First-principles data

crystal; space group; method; calculated bandgap energy [eV]
IrAg2Cu3; P2/m; BLYP; 0.00